Computed values

Sn4SiGe5 (space group Cm) by PET-OMat-S (machine-learned potential) => conventional cell volume (20 atoms) 562.8 Å³
manganese germanide (Mn8Ge) (space group I4/mmm) by r2SCAN+rVV10 => volume of the conventional unit cell (Z = 2) 193.4 Å³
cadmium cobalt fluoride (CdCoF5) (space group Immm) by r2SCAN => volume of the conventional unit cell (14 atoms) 199.2 Å³
Zn2SnS2Cl4 (space group P-4m2) by r2SCAN+rVV10 => volume of the conventional unit cell 221.2 Å³, number of formula units Z 1, volume per atom 24.58 Å³